Simulation summary

Crystal, Symmetry, Functional, Remark, Result
LiTe3, I4/mmm, r2SCAN+rVV10, -, magnetic moment 0.00 μB per formula unit
CuZrF6, P-1, r²SCAN, other calculations of this phase find no net moment, total spin moment 1.00 μB per formula unit
ScPdZn4, F-43m, r²SCAN, -, total spin moment per formula unit 0.44 μB
Fe2MnGa, Fm-3m, vdW-DF3-opt2, in its own antiferromagnetic order, total magnetic moment 0.00 μB per formula unit